First-principles data

1. monoclinic ordered Ba0.25Sr0.25Ca0.5ZnSi in C2/m, #12: GGA-PBEsol unit cell volume 537.5 Å³, number of atoms in the cell 24, volume per atom 22.40 Å³
2. CaSnSeO6 in P312: GGA-PBEsol unit cell volume 113.9 Å³, number of atoms in the cell 9, volume per atom 12.66 Å³
3. cubic B6Lu in Pm-3m, #221: revTPSS unit cell volume 64.67 Å³, number of atoms in the cell 7, volume per atom 9.239 Å³
4. LaMoO4 in C2/c: r²SCAN unit cell volume (24 atoms) 330.2 Å³
5. W8CuAl5 in P4/mmm: r²SCAN unit cell volume 213.6 Å³, number of formula units Z 1, volume per atom 15.26 Å³
6. tetragonal Co2MnW in P4/mmm, #123: r²SCAN unit cell volume 51.24 Å³, number of atoms in the cell 4
7. MnFe2Sn in P4/mmm: SevenNet-l3i5 (machine-learned potential) (remark: doubtful: it relaxed to a cell whose proportions differ from the given one's by over 8%) unit cell volume (Z = 1) 53.57 Å³
8. rhombohedral ordered ZnHf0.5Ti0.5O3 in R3, #146: GGA-PBEsol unit cell volume (hexagonal axes, 30 atoms) 323.6 Å³, volume per atom 10.79 Å³
9. Nb2PdS4 in C2/m: PET-MAD-S 1.6 (machine-learned potential) unit cell volume 248.4 Å³, number of formula units Z 2
10. tetragonal Al2Cu2PtRhTi2 in P-4m2, #115: SCAN unit cell volume (8 atoms) 110.1 Å³, volume per atom 13.76 Å³
11. CuPt-type In0.5Al0.5P: PET-MAD-S 1.6 (machine-learned potential) unit cell volume (hexagonal axes) 276.4 Å³, number of atoms in the cell 12
12. tetragonal Au2Cu3 in I4/mmm, #139: GGA-PBEsol unit cell volume 136.4 Å³, number of formula units Z 2
13. orthorhombic HfO8Ti3 in Cmmm, #65: SevenNet-l3i5+D3(BJ) (machine-learned potential) unit cell volume 264.3 Å³, number of formula units Z 2
14. CISb in Pmmn: rev-vdW-DF2 unit cell volume (6 atoms) 220.2 Å³
15. monoclinic Ge4Pd3Pt in Pm, #6: HSE12s+SOC unit cell volume 128.0 Å³, number of formula units Z 1
16. monoclinic BCs3OS2 in Pm, #6: MACE-MPA-0 (machine-learned potential) unit cell volume (14 atoms) 661.0 Å³, volume per atom 47.21 Å³
17. Ba2OsN4 in P21/m: r²SCAN unit cell volume (14 atoms) 279.2 Å³
18. tetragonal B2CTe in I-42d, #122: r²SCAN unit cell volume 184.5 Å³, number of formula units Z 4
19. omega-phase Ti: GGA-PBEsol unit cell volume (3 atoms) 49.41 Å³, volume per atom 16.47 Å³
20. ZnO in P42/mnm: PBE+D3(BJ) unit cell volume 100.8 Å³, number of atoms in the cell 8
21. trigonal Re3Se2Te6W in P3m1, #156: rev-vdW-DF2 unit cell volume 291.9 Å³, number of formula units Z 1, volume per atom 24.33 Å³
22. monoclinic Na2S6Sc2Sn in C2/m, #12: r²SCAN unit cell volume 486.9 Å³, number of formula units Z 2
23. orthorhombic CoPW in Pnma, #62: r²SCAN unit cell volume (12 atoms) 143.4 Å³
24. rock-salt SrS in Fm-3m: GGA-PBEsol unit cell volume 213.4 Å³, number of atoms in the cell 8
25. tetragonal ordered Hg0.5Cd0.5Se in P-4m2, #115: r²SCAN unit cell volume (4 atoms) 116.8 Å³, volume per atom 29.19 Å³
26. tetragonal N2PU2 in I4/mmm, #139: BEEF-vdW unit cell volume (10 atoms) 166.1 Å³
27. rhombohedral Cr2O8PbRb2 in R-3m, #166: r²SCAN unit cell volume (hexagonal axes) 627.1 Å³, number of atoms in the cell 39
28. monoclinic K2LaO4Y in P2/m, #10: revTPSS unit cell volume 139.6 Å³, number of formula units Z 1
29. cubic CaZrF6 in Fm-3m: r²SCAN unit cell volume (Z = 4) 621.1 Å³, volume per atom 19.41 Å³
30. monoclinic Al4As6BiGa4Sb in Pm, #6: GFN1-xTB (tight binding) unit cell volume (Z = 1) 399.3 Å³
31. Mn5Fe2Co3 in P4/mmm: MEAM (force field) unit cell volume 116.1 Å³, number of formula units Z 1, volume per atom 11.61 Å³
32. CsLiThSe3 in Cmcm: r2SCAN+rVV10 unit cell volume 746.9 Å³, number of formula units Z 4